Calculated properties

According to DFT (r2SCAN), In2BiS (R-3m) has a conventional cell volume (hexagonal axes) of 317.7 Å³ and a number of atoms in the cell of 12.